DFT results

We ran SevenNet-0 (machine-learned potential) on intermetallic RuCo4Ni3 [Pmm2] and found that its unit cell volume (8 atoms) is 89.67 Å³.
When intermetallic Zr2Fe3W [R-3m] is calculated with DFT-PBEsol, the unit cell volume (hexagonal axes) is 262.3 Å³ and the number of formula units Z is 3.
We ran DFT-PBEsol on ZrNb3C2N2 [P3m1] and found that its unit cell volume is 88.26 Å³ and its number of atoms in the cell is 8.
When RbZnSbI6 [P312] is calculated with DFT-PBEsol, the unit cell volume is 395.1 Å³, the number of atoms in the cell is 9 and the volume per atom is 43.90 Å³.
We ran PET-MAD-S 1.6 (machine-learned potential) on HgZn2STe2 [I-4m2] and found that its unit cell volume (12 atoms) is 328.5 Å³ and its volume per atom is 27.38 Å³.
We ran r2SCAN+rVV10 on Hf2Te5 [Pmma] and found that its unit cell volume (Z = 2) is 462.6 Å³.
We ran DFT-PBEsol on Si2CGe [P3m1] and found that its unit cell volume is 121.1 Å³ and its number of atoms in the cell is 8.
We ran DFT (LDA) on MgAg2SiS4 [I-42m] and found that its unit cell volume is 326.8 Å³, its number of atoms in the cell is 16 and its volume per atom is 20.43 Å³.
We ran HSE06+D3 on (CH9N6)(C2H3O2N6) [P-1] and found that its unit cell volume (Z = 2) is 518.5 Å³ and its volume per atom is 8.940 Å³.
We ran PET-OMAD-S (machine-learned potential) on Na2TiWO6 [R3] and found that its unit cell volume (hexagonal axes) is 337.9 Å³ and its number of atoms in the cell is 30.
When Si2Te [Pmmn] is calculated with vdW-DF-cx, the unit cell volume (6 atoms) is 145.3 Å³.
We ran DFT-r2SCAN on cubic perovskite barium zirconium oxide and found that its unit cell volume (5 atoms) is 74.42 Å³ and its volume per atom is 14.88 Å³.
We ran DFT-r2SCAN on praseodymium hydride (Pr4H) [Pm-3m] and found that its unit cell volume (5 atoms) is 144.2 Å³.
We ran PET-MAD-S 1.6 (machine-learned potential) on wurtzite aluminum monophosphide [P63mc] and found that its unit cell volume is 82.38 Å³ and its number of formula units Z is 2.
When zirconium iridium copper silicide (Zr2Ir3CuSi4) [P-4m2] is calculated with DFT-HSE06, the unit cell volume is 154.4 Å³, the number of atoms in the cell is 10 and the volume per atom is 15.44 Å³.
We ran r2SCAN+U on T′-praseodymium cuprate and found that its unit cell volume (Z = 2) is 196.8 Å³.
We ran r2SCAN+rVV10 on uranium titanium carbide (UTiC2) [Pnma] and found that its unit cell volume (16 atoms) is 202.7 Å³.
We ran SOGGA on SrAgI5Br [P1] and found that its unit cell volume (Z = 1) is 318.2 Å³ and its volume per atom is 39.77 Å³.
When ScIn3N4 [Cm] is calculated with SevenNet-l3i5 (machine-learned potential), the unit cell volume is 502.7 Å³, the number of formula units Z is 4 and the volume per atom is 15.71 Å³.
We ran rev-vdW-DF2 on indium sulfide (In3S4) [R-3m] and found that its unit cell volume (hexagonal axes, 21 atoms) is 472.0 Å³.
We ran DFT-PBEsol on cobalt vanadium silicide (CoV2Si2) [P4/mbm] and found that its unit cell volume is 123.1 Å³ and its number of atoms in the cell is 10.
We ran DFT-r2SCAN on Bi2MgO3(TeO3) [R3] and found that its unit cell volume (hexagonal axes, Z = 3) is 494.1 Å³ and its volume per atom is 16.47 Å³.
We ran DFT-r2SCAN on MoP2 (molybdenum diphosphide) [C2/m] and found that its unit cell volume (Z = 4) is 175.7 Å³.
When mercury beryllium oxide (HgBe3O4) [Pca21] is calculated with r2SCAN+rVV10, the unit cell volume (64 atoms) is 562.6 Å³.
When FeB-type titanium monosilicide is calculated with N12, the unit cell volume (8 atoms) is 115.2 Å³ and the volume per atom is 14.40 Å³.
When pyrite-type PtBi2 [Pa-3] is calculated with DFT-r2SCAN, the unit cell volume is 310.2 Å³ and the number of atoms in the cell is 12.
We ran revTPSS on CaTa2O6 (calcium metatantalate) [P4/mmm] and found that its unit cell volume (Z = 1) is 122.7 Å³.
When magnesium zinc oxide (MgZn2O3) [Cc] is calculated with WC, the unit cell volume (24 atoms) is 285.9 Å³.
When samarium rhodium germanide (Sm2RhGe3) [P6/mmm] is calculated with DFT-r2SCAN, the unit cell volume (12 atoms) is 253.3 Å³.
When CrO2 (chromium(IV) oxide) [Pbca] is calculated with r2SCAN+U, the unit cell volume (Z = 8) is 237.4 Å³.
We ran DFT-r2SCAN on Mg2Ti3B2O4 [P-6m2] and found that its unit cell volume is 101.2 Å³ and its number of formula units Z is 1.
When Fe3N2 [R-3c] is calculated with DFT-PBEsol, the unit cell volume (hexagonal axes, Z = 6) is 251.0 Å³.